First-principles data

| formula | space group | system | theory | remark | result |
|---|---|---|---|---|---|
| BaGa2B2O7 | Cmcm | conduction electrons | HSE06 with spin–orbit coupling | - | S (900 K, doping 1e+18 cm⁻³) -530 uV/K; S (900 K, doping 1e+19 cm⁻³) -334 uV/K; S (900 K, doping 1e+20 cm⁻³) -153 uV/K |
| Mo3N | P6322 | - | MACE-MPA-0 (machine-learned potential) | - | ΔE_f -0.15 eV atom⁻¹ |
| Ga3AlN4 | Cm | Mg on the Ga site, site 2a at 0.25 0 0.58 | r²SCAN with HSE06 band edges | further charges may be stable | N_unpaired (q = 0) 1; N_unpaired (q = -1) 0.00 |
| CrRu6Al5 | Cmmm | - | r²SCAN | - | Cr-site V_zz -0.29 ×10²¹ V/m²; asymmetry parameter of the electric field gradient at Cr 0.76; unsigned quadrupole coupling constant (QCC) of Cr 1.06 MHz; highest pure quadrupole resonance frequency of chromium 0.580 MHz |
| TlAuUS3 | Cmcm | - | r²SCAN+rVV10 | - | ΔE_hull 19 meV/atom; atomisation energy per atom 4.61 eV atom⁻¹; ρ 8.21 g/cm³; heat of formation with spin-orbit effects included -1.014 eV atom⁻¹ |
| MnO | I-4m2 | - | HSE | - | theoretical direct band gap 1.95 eV |
| melt-quenched amorphous S56Sb44 | - | - | r²SCAN+rVV10 | a learned potential made the glass; this method failed its lab check; its conductivities tend to be low | thermal conductivity at 100 K from Allen-Feldman theory 0.163 W m-1 K-1; thermal conductivity at 150 K from Allen-Feldman theory 0.185 W m-1 K-1; thermal conductivity at 200 K from Allen-Feldman theory 0.197 W m-1 K-1; thermal conductivity at 250 K from Allen-Feldman theory 0.203 W m-1 K-1; thermal conductivity at 400 K from Allen-Feldman theory 0.211 W m-1 K-1; thermal conductivity at 500 K from Allen-Feldman theory 0.213 W m-1 K-1 |
| ZrRh6Si4 | P-6m2 | - | r²SCAN | - | bulk modulus B 236 GPa |
| La4AsP2N | Cmcm | - | r²SCAN+rVV10 | - | m_e* along a 0.15 m0; m_e*[010] 0.53 m0; effective mass of electrons along the crystallographic c axis 1.7 m0 |
| BaCuAl2 | Cmcm | - | r²SCAN | - | L* value 75; CIELAB a* 2; b* (CIELAB color) 1; chroma C* 2 |
| C9H12N2O5 | P21 | - | r²SCAN+rVV10 | - | ΔE_hull 161 meV/atom; atomisation energy per atom 4.80 eV atom⁻¹; ρ 1.72 g/cm³ |
| SrCaZn2Bi4 | I4mm | - | r²SCAN+rVV10 | - | unsigned quadrupole coupling constant (QCC) of Ca 0.356 MHz; highest pure quadrupole resonance frequency of calcium 0.076 MHz; Zn-site V_zz -1.48 ×10²¹ V/m²; asymmetry parameter of the electric field gradient at Zn 0.12; unsigned quadrupole coupling constant (QCC) of Zn 4.38 MHz; highest pure quadrupole resonance frequency of zinc 1.31 MHz |
| h-BaTiO3 | - | Al on the Ti site, site 2a at 0 0 0, in the growth that favours it most | r²SCAN with HSE06 band edges | The perfect crystal gains by a distortion that a defect or a carrier set off in another calculation, so it is probably unstable at 0 K, and these numbers are for the undistorted form | formation energy at the VBM for charge state -1 1.72 eV |
| AgZn | Cmcm | - | r²SCAN | - | electronic DOS at the Fermi energy 0.24 per eV per atom |
| BaMnSbF | P4/nmm | - | r²SCAN+rVV10 | - | rms vibrational amplitude of barium along a single axis at T = 298 K 0.098 Å; rms vibrational amplitude of manganese along a single axis at T = 298 K 0.103 Å; rms vibrational amplitude of antimony along a single axis at T = 298 K 0.096 Å; rms vibrational amplitude of fluorine along a single axis at T = 298 K 0.112 Å |
| TiFe4Au | F-43m | - | GGA-PBEsol | doubtful | lowest ω_opt(Γ) (< 0 if imaginary) 137.8 cm-1 |
| LaPd2B2C | I4/mmm | - | r²SCAN | - | average Bader charge of La 1.71 e; average Bader charge of Pd -0.40 e; average Bader charge of B 0.77 e; average Bader charge of C -2.45 e |
| Sr2MgZnN | P4/mmm | - | HSE | - | elastic stiffness constant C33 94.65 GPa; elastic stiffness constant C44 24.78 GPa; ν_H 0.254; polycrystalline longitudinal sound velocity 4.516 km/s; polycrystalline shear wave velocity 2.593 km/s; Debye temperature from elastic constants 296.1 K |
| NiMnSnSe3 | P21/m | - | r²SCAN+rVV10 | - | ΔE_f -0.49 eV atom⁻¹ |
| FeZn2Al6 | P-62m | +1% biaxial strain in the (0001) plane, other dimensions held | r²SCAN | - | electronic density of states near the Fermi level (within about 0.2 eV) 0.379 states/eV per atom; elastic strain energy 2.406 meV/atom; average in-plane stress (tensile positive) 2.652 GPa |
| MoCoPt6 | C2/m | - | r²SCAN | - | net magnetic moment μ 0.29 μB/atom |
| Ca4IrAu | C2/c | - | r²SCAN | - | bare intraband plasma frequency ħω_p 2.58 eV; lowest bare plasma energy over all polarisations 2.29 eV; lowest plasmon energy 10.71 eV; plasmonic figure of merit −ε′/ε″ at 633 nm 0.52; solar energy absorption of an opaque layer 42 %; light transmittance τ_v of a 10 nm layer 40 % |
| Sc4SbS3 | P63/mmc | (10-11) slab | r²SCAN+rVV10 | - | E_surf 1.15 J/m^2 |
| Y3RhSi3 | C2/m | (20-1) slab, Y-terminated, with YSi beneath | r²SCAN | - | mean in-plane tensile surface stress 1.5 N/m |